Computed values

Pd(111) deposited on LiCl(110) (rock salt type) by r²SCAN+rVV10 -> interfacial distance 2.45 Å
Mg2PtO4 in Imma by r2SCAN -> modulus of rigidity (G) 62.9 GPa, Young's modulus of elasticity 166 GPa, Poisson ratio (ν) 0.32, mass per unit volume 6.60 g/cm^3, bulk modulus 154 GPa, AU 0.58